compound & space group & method & remark & top zone-centre optical mode [cm⁻¹] \\
\hline
PtAgCu$_{2}$ & I$\bar{4}$m2 & DFT-PBEsol & without LO-TO splitting & 217 \\